Computed values

KNaAs3 [Fmmm] by r2SCAN+rVV10 → quadrupole coupling size (Na) 1.36 MHz, highest NQR line (Na) 0.678 MHz
Mg8NiZn2 [C2/m] by r²SCAN → quadrupole coupling size (Zn) 5.16 MHz, highest NQR line (Zn) 1.37 MHz
MgVP4O12 [C2/c] by r2SCAN+U → quadrupole coupling size (V) 2.87 MHz, highest NQR line (V) 0.585 MHz
MgCoRu2C [P4/mmm] by r²SCAN → quadrupole coupling size (Co) 21.3 MHz, highest NQR line (Co) 4.56 MHz, field gradient Vzz (Ru) 9.81 ×10²¹ V/m², field gradient's asymmetry (Ru) 0.74, quadrupole coupling size (Ru) 109 MHz, highest NQR line (Ru) 30.1 MHz
Sr2Cu2CoAlO7 [Ima2] by r2SCAN+U → quadrupole coupling size (Cu) 48.7 MHz, highest NQR line (Cu) 24.3 MHz, field gradient Vzz (Co) -7.62 ×10²¹ V/m², field gradient's asymmetry (Co) 0.70, quadrupole coupling size (Co) 77.4 MHz, highest NQR line (Co) 15.7 MHz
RbHTeOF4 [C2/c] by r²SCAN → quadrupole coupling size (H) 0.232 MHz, highest NQR line (H) 0.181 MHz, field gradient Vzz (Te) -57.8 ×10²¹ V/m², field gradient's asymmetry (Te) 0.09, field gradient Vzz (O) -13.0 ×10²¹ V/m², field gradient's asymmetry (O) 0.91
LaNiCu [P-6m2] by r²SCAN → quadrupole coupling size (Ni) 14.6 MHz, highest NQR line (Ni) 7.30 MHz, field gradient Vzz (Cu) 5.52 ×10²¹ V/m², field gradient's asymmetry (Cu) 0.00, quadrupole coupling size (Cu) 29.4 MHz, highest NQR line (Cu) 14.7 MHz
Ca2BiSbO6 [R3] by r²SCAN → quadrupole coupling size (Sb) 34.2 MHz, highest NQR line (Sb) 10.3 MHz
BaMnAsO6 [P312] by r2SCAN+U → quadrupole coupling size (Mn) 14.7 MHz, highest NQR line (Mn) 4.40 MHz, field gradient Vzz (As) 0.23 ×10²¹ V/m², field gradient's asymmetry (As) 0.00, quadrupole coupling size (As) 1.75 MHz, highest NQR line (As) 0.877 MHz
Ca2Pt4ZnSb3 [P-4m2] by r²SCAN → quadrupole coupling size (Zn) 4.80 MHz, highest NQR line (Zn) 1.44 MHz
RbK2Hg2Br7 [I4/mmm] by r2SCAN+rVV10 → quadrupole coupling size (K) 1.04 MHz, highest NQR line (K) 0.519 MHz
Ba2LaInTe4 [P2/m] by r2SCAN+rVV10 → quadrupole coupling size (In) 13.4 MHz, highest NQR line (In) 2.22 MHz